Calculated properties

- ordered TlHg₀.₅Zn₀.₅Cl₃ (space group C2/m): r2SCAN+rVV10 electron DOS effective mass 0.74 m_e, conduction band effective density of states Nc at room temperature 1.6e+19 cm⁻³, energy difference between the first and second conduction bands 3.64 eV, hole effective mass 1.3 m_e, effective hole mass for density of states calculations 3.1 m_e, valence-band effective DOS at room temperature 1.3e+20 cm⁻³
- Pt₅AgZn₄ (space group P4/mmm): r²SCAN ε1 at 633 nm -6.0, imaginary relative permittivity (2nk) at 633 nm 15
- Ag6Cu6Sb4SeS12 (space group I-43m): r²SCAN PDOS(EF) of silver 4d orbitals per eV per atom of Ag 0.081, PDOS(EF) of copper 3d orbitals per eV per atom of Cu 0.99, PDOS(EF) of antimony 5s orbitals per eV per atom of Sb 0.011, PDOS(EF) of antimony 5p orbitals per eV per atom of Sb 0.094, PDOS(EF) of selenium 4p orbitals per eV per atom of Se 0.22, PDOS(EF) of sulfur 3p orbitals per eV per atom of S 0.54
- Cs₂LiAsO₄ (space group Cmc2₁): r²SCAN hole effective mass along [100] 3.3 m_e, hole effective mass along c 13 m_e
- Ge3Si4C3 (space group R3m): BLYP density of states within about 0.2 eV of the Fermi energy 0.191 states/eV per atom
- CsHg₂Br₅ (space group P2₁/m): r2SCAN+rVV10 root-mean-square displacement of Cs along one axis at 298 K 0.200 Å, root-mean-square displacement of Hg along one axis at 298 K 0.215 Å, root-mean-square displacement of Br along one axis at 298 K 0.190 Å
- Ba3V2O8 (space group R-3m), interstitial O, in the growth that favours it most: r2SCAN with HSE06 band edges E_form (EF at midgap) 1.93 eV
- BaNb4O5F (space group P4/mmm): r²SCAN (remark: metallic, and in good metals electrons carry most of the heat) K/G 1.70, longitudinal wave velocity 6.84 km/s, S-wave velocity VS 3.93 km/s, average sound velocity 4.36 km/s, Debye temperature 548 K, lower limit of lattice thermal conductivity 1.5 W m-1 K-1
- YCoIrB₂ (space group I-4m2): r²SCAN PDOS(EF) of yttrium 4d orbitals per eV per atom of Y 0.35, PDOS(EF) of cobalt 3d orbitals per eV per atom of Co 0.40, PDOS(EF) of iridium 5d orbitals per eV per atom of Ir 0.22, PDOS(EF) of boron 2p orbitals per eV per atom of B 0.17
- K₂Tl₂SnO₆ (space group C2/m): r2SCAN shifted to the HSE06 gap n(589 nm, E ⊥ ab) 1.92, refractive index along the a axis at 589 nm 2.09, index of refraction for b-polarized light (589 nm) 2.09
- Ho₄BS₃ (space group R-3m): r²SCAN bulk modulus 94 GPa
- ordered AgInTe₀.₅S₁.₅ (space group C2), n-type carriers: r2SCAN + spin-orbit coupling (remark: The undoped crystal's own electrons and holes change the coefficient by 10 μV/K or more up to 10¹⁸ per cm³ at 900 K, and the second set's often at heavier doping and lower temperature too. Those values hang on the gap, and on giving electrons and holes the same relaxation time. r2SCAN usually makes a gap too narrow. HSE06 gives these bands a gap of 1.29 eV) maximum S²σ/τ at room temperature 1.3 ×10¹⁰ W/(m K² s), maximum S²σ/τ at 600 K 3.6 ×10¹⁰ W/(m K² s), maximum S²σ/τ at 900 K 6.6 ×10¹⁰ W/(m K² s)
- AlGeO₃ (space group P-31m), missing O atom: r2SCAN with HSE06 band edges (+/2+) defect level above the top of the valence band 1.35 eV, (+/2+) defect level below the bottom of the conduction band 3.69 eV, (0/+) defect level above the top of the valence band 1.73 eV, donor ionization energy (0/+) 3.31 eV
- TiVC (space group Pmn2₁): r²SCAN D_calc 5.114 g/cm3, average nearest-neighbour interatomic distance 2.041 Å, cell parameter a 3.025 Å, cell parameter along the b axis 4.877 Å, unit-cell parameter c 4.879 Å, average distance from the V site to its 3 nearest neighbors 2.017 Å
- TaRh7 (space group Fm-3m): OFR2 density of states within about 0.2 eV of the Fermi energy 0.969 states/eV per atom
- LaCoRu (space group Imma): r²SCAN R(450 nm) 56 %, R(550 nm) 57 %, R(633 nm) 60 %, R(650 nm) 60 %
- Pd₉GaSn₂ (space group P4/mmm): r²SCAN density of electronic states at εF 0.65 per eV per atom
- Ti₂FePd (space group P4/mmm): r²SCAN ε1 at 633 nm 0.18, imaginary relative permittivity (2nk) at 633 nm 19
- LiBePO₄ (space group R3): r²SCAN E above hull 0.0 meV/atom, cohesive energy of the solid 5.58 eV/atom, D_calc 2.71 g/cm3
- YRuGe (space group Pnma): r²SCAN elastic tensor component C44 60.2 GPa, elastic tensor component C55 44.4 GPa, elastic tensor component C66 68.8 GPa
- Bi₃TiSbO₉ (space group P2₁): r²SCAN max. polar LO freq. 841 cm⁻¹
- HgGaBr₄ (space group P-1), under 1.5 GPa: HSE06+D3(BJ) theoretical band gap Eg 3.37 eV
- K₂MnCr₂Te₆ (space group C2/m): r2SCAN+rVV10 mean Bader basin volume V_Bader of K 23.3 Å3, mean Bader basin volume V_Bader of Mn 12.5 Å3, mean Bader basin volume V_Bader of Cr 12.3 Å3, mean Bader basin volume V_Bader of Te 41.7 Å3
- AuHf₄N₃ (space group P6₃/mmc): HSE theoretical band gap in the presence of spin-orbit coupling 0.00 eV